{"formula": "RhCuCd2Sb2", "sg": "I-42d", "xc": "r2SCAN+rVV10", "ρ [g/cc]": 8.53, "cohesive energy per atom [eV per atom]": 3.19, "N(EF) [per eV per atom]": 0.365}
{"formula": "a-ZrTiMoSi (atomic ratio Zr:Ti:Mo:Si = 45:20:6:29)", "xc": "DFT (r2SCAN)", "remark": "a learned potential made the glass", "mass density [g/cc]": 5.73}
{"formula": "non-crystalline Ta₂₁.₅Ti₇Ba₁.₈O₆₉.₇", "xc": "r2SCAN+rVV10", "remark": "a learned potential made the glass", "mass density [g/cc]": 6.728, "elastic modulus (E) [GPa]": 89.968, "average cation coordination": 5.762, "bond length averaged over all bonds [Å]": 2.032, "formation energy E_f [eV per atom]": -3.108}
{"formula": "silver bismuth telluride (AgBiTe₂)", "sg": "R3̄m, no. 166", "experimental value": "AgBiTe2 (phase not stated): density = 8.14 g/cm³ (X-ray density)", "xc": "r2SCAN+rVV10", "ρ [g/cc]": 8.18, "cohesive energy per atom [eV per atom]": 2.87, "N(EF) [per eV per atom]": 0.036}
{"formula": "BaMoO₆P", "sg": "P312, no. 149", "xc": "DFT (r2SCAN)", "ρ [g/cc]": 4.860, "average nearest-neighbour interatomic distance [Å]": 1.855, "unit-cell parameter a [Å]": 5.009, "lattice parameter c [Å]": 5.664, "average nearest-neighbor distance at the 6-coordinate P site [Å]": 1.719}
{"formula": "Mg2SiO4", "sg": "I-42d", "experimental value": "Mg2SiO4 (forsterite, Pnma): density = 3.22 g/cm³ (theoretical density)", "xc": "DFT (r2SCAN)", "ρ [g/cc]": 3.02, "formation energy with respect to competing phases [meV/atom]": 59, "cohesive energy per atom [eV per atom]": 5.80}
{"formula": "Y2Zr2S7", "sg": "Fd-3m", "xc": "DFT (r2SCAN)", "ρ [g/cc]": 3.751, "average nearest-neighbour interatomic distance [Å]": 2.599, "unit-cell parameter a [Å]": 12.75, "average nearest-neighbor distance at the 8-coordinate Y site [Å]": 2.958}
{"formula": "amorphous Ni59Al22Nb12W7", "xc": "DFT (r2SCAN)", "remark": "a learned potential made the glass; some cells are partly ordered", "mass density [g/cc]": 8.55}
{"formula": "GeNi₂SiTi₂", "sg": "P2₁/m, no. 11", "case": "superlattice, 2/2 stacking", "xc": "DFT (r2SCAN)", "ρ [g/cc]": 6.515, "average nearest-neighbour interatomic distance [Å]": 2.405, "unit-cell parameter a [Å]": 6.180, "lattice parameter b [Å]": 3.678, "lattice parameter c [Å]": 7.039, "cell angle beta (conventional cell) [°]": 90.52}
{"formula": "BY₄", "sg": "Cmmm, no. 65", "xc": "DFT (r2SCAN)", "ρ [g/cc]": 4.10, "formation energy with respect to competing phases [meV/atom]": 171, "cohesive energy per atom [eV per atom]": 4.55}
{"formula": "F₄₀Mg₈Sb₇Tl", "sg": "P1, no. 1", "case": "spin-unpolarized", "xc": "DFT (r2SCAN)", "ρ [g/cc]": 4.38, "cohesive energy per atom [eV per atom]": 4.21}
{"formula": "fcc Kr", "sg": "Fm-3m", "experimental value": "density = 3.09 g/cm³ (solid, solid, cryogenic), a = 5.69 Å (fcc, at low temperature)", "xc": "r2SCAN+D3(BJ)", "ρ [g/cc]": 3.004, "average nearest-neighbour interatomic distance [Å]": 4.031, "unit-cell parameter a [Å]": 5.701, "average nearest-neighbor distance at the 12-coordinate Kr site [Å]": 4.031}
{"formula": "InNSZn", "sg": "Pna2₁, no. 33", "xc": "DFT (r2SCAN)", "ρ [g/cc]": 5.37, "cohesive energy per atom [eV per atom]": 3.37}
{"formula": "Ba₂H₆Mg", "sg": "P3̄m1, no. 164", "xc": "r2SCAN+rVV10", "ρ [g/cc]": 3.94, "formation energy with respect to competing phases [meV/atom]": 19, "cohesive energy per atom [eV per atom]": 2.83}
{"formula": "MnS₈V₄", "sg": "F4̄3m, no. 216", "xc": "DFT (r2SCAN)", "ρ [g/cc]": 3.60, "formation energy with respect to competing phases [meV/atom]": -11, "cohesive energy per atom [eV per atom]": 4.65}
{"formula": "Ba₃Bi₂O₉Te", "sg": "P3̄c1, no. 165", "xc": "DFT (r2SCAN)", "ρ [g/cc]": 7.39, "formation energy with respect to competing phases [meV/atom]": -4, "cohesive energy per atom [eV per atom]": 4.67}
{"formula": "Co₂FeRuS₅", "sg": "C2/m, no. 12", "xc": "r2SCAN+rVV10", "ρ [g/cc]": 5.37, "formation energy with respect to competing phases [meV/atom]": 152, "cohesive energy per atom [eV per atom]": 4.55, "N(EF) [per eV per atom]": 0.08}
{"formula": "Cu₅SiSn", "sg": "P4/mmm, no. 123", "xc": "DFT (r2SCAN)", "ρ [g/cc]": 7.946, "average nearest-neighbour interatomic distance [Å]": 2.453, "unit-cell parameter a [Å]": 3.983, "lattice parameter c [Å]": 6.120, "d_avg (Cu site to first-shell neighbours) [Å]": 2.579}
{"formula": "Au₃O₆Y", "sg": "C2/m, no. 12", "xc": "DFT (r2SCAN)", "ρ [g/cc]": 9.14, "formation energy with respect to competing phases [meV/atom]": -21, "cohesive energy per atom [eV per atom]": 4.28}
{"formula": "Ga₄SnZn₂", "sg": "C2/m, no. 12", "xc": "DFT (r2SCAN)", "ρ [g/cc]": 6.79}
{"formula": "AgCuF₆S", "sg": "P2₁, no. 4", "xc": "r2SCAN+rVV10", "ρ [g/cc]": 4.39, "formation energy with respect to competing phases [meV/atom]": 55, "cohesive energy per atom [eV per atom]": 3.34}
{"formula": "Ga₄O₉V₂", "sg": "P3̄c1, no. 165", "xc": "r2SCAN+U", "ρ [g/cc]": 5.89, "formation energy with respect to competing phases [meV/atom]": 41}
{"formula": "non-crystalline La₂₂.₂Zr₁₄.₈O₆₃", "xc": "r2SCAN+rVV10", "remark": "a learned potential made the glass", "mass density [g/cc]": 6.00}
{"formula": "Ga5Al2N5Sb2", "sg": "R3m", "xc": "DFT (r2SCAN)", "ρ [g/cc]": 5.456, "average nearest-neighbour interatomic distance [Å]": 2.034, "unit-cell parameter a [Å]": 3.149, "lattice parameter c [Å]": 76.16, "average nearest-neighbor distance at the 4-coordinate N site [Å]": 1.936}
{"formula": "non-crystalline Si₃₉.₃O₂₄.₉N₃₅.₈", "xc": "r2SCAN+rVV10", "remark": "a learned potential made the glass", "mass density [g/cc]": 2.79}
{"formula": "cryolite-type sodium hexafluoronickelate(III)", "xc": "DFT (r2SCAN)", "ρ [g/cc]": 3.34, "cohesive energy per atom [eV per atom]": 3.93}
{"formula": "CuLiSe₂", "sg": "P2₁/c, no. 14", "xc": "r2SCAN+rVV10", "ρ [g/cc]": 4.61, "formation energy with respect to competing phases [meV/atom]": 143, "cohesive energy per atom [eV per atom]": 3.27}
{"formula": "O₆Sc₂SiSr", "sg": "P1̄, no. 2", "xc": "DFT (r2SCAN)", "ρ [g/cc]": 3.79, "cohesive energy per atom [eV per atom]": 6.65}
{"formula": "F₂Hf₆O₁₁", "sg": "P1̄, no. 2", "xc": "DFT (r2SCAN)", "ρ [g/cc]": 9.70, "formation energy with respect to competing phases [meV/atom]": 38, "cohesive energy per atom [eV per atom]": 7.55}
{"formula": "BaScSr₄", "sg": "Amm2, no. 38", "xc": "DFT (r2SCAN)", "ρ [g/cc]": 2.959, "average nearest-neighbour interatomic distance [Å]": 3.994, "unit-cell parameter a [Å]": 6.747, "lattice parameter b [Å]": 12.31, "lattice parameter c [Å]": 7.201, "average nearest-neighbor distance at the 12-coordinate Sc site [Å]": 4.098}
{"formula": "SbSnTa₆", "sg": "Pm3̄, no. 200", "xc": "DFT (r2SCAN)", "ρ [g/cc]": 14.95, "formation energy with respect to competing phases [meV/atom]": -5, "cohesive energy per atom [eV per atom]": 6.82, "N(EF) [per eV per atom]": 0.74}
{"formula": "non-crystalline AsTeSe (atomic ratio As:Te:Se = 6:7:87)", "xc": "r2SCAN+rVV10", "remark": "a learned potential made the glass", "mass density [g/cc]": 4.32}